First-principles data

RuYLa (P-62m, No. 189) by r2SCAN meta-GGA => ρλ along the worst axis 30.2 ×10⁻¹⁶ Ω m²
CoNi2 (C2/m) by r2SCAN meta-GGA => ρλ along the worst axis 9.41 ×10⁻¹⁶ Ω m², charge-current spin polarization Pj 61 %
La2InF2 (I4/mmm) by r2SCAN meta-GGA => ρλ along the worst axis 92.2 ×10⁻¹⁶ Ω m²
Sc2Cu2Si3 (Cmcm) by r2SCAN meta-GGA => ρλ along the worst axis 52.8 ×10⁻¹⁶ Ω m²
Sn2Rh2Ce (P4/nmm, No. 129) by r2SCAN meta-GGA => ρλ along the worst axis 32.8 ×10⁻¹⁶ Ω m²
Au3MgY2 (P-3m1, No. 164) by r2SCAN meta-GGA => ρλ along the worst axis 17.8 ×10⁻¹⁶ Ω m²
Mg2Pd3Pt3 (Pmmm) by r2SCAN meta-GGA => ρλ along the worst axis 7.86 ×10⁻¹⁶ Ω m²
PdMnZr2 (P4/mmm, No. 123) by r2SCAN meta-GGA => ρλ along the worst axis 17.1 ×10⁻¹⁶ Ω m², charge-current spin polarization Pj 34 %
Zn5Ag5La2 (Pmmm, No. 47) by r2SCAN meta-GGA => ρλ along the worst axis 15.9 ×10⁻¹⁶ Ω m²
CaPd2Sb2 (P4/nmm) by r2SCAN meta-GGA => ρλ along the worst axis 24.3 ×10⁻¹⁶ Ω m²
NiCrP (P-62m, No. 189) by r2SCAN meta-GGA => ρλ along the worst axis 45.2 ×10⁻¹⁶ Ω m², charge-current spin polarization Pj 47 %
Al4Ni2Sc3 (P-6, No. 174) by r2SCAN meta-GGA => ρλ along the worst axis 90.2 ×10⁻¹⁶ Ω m²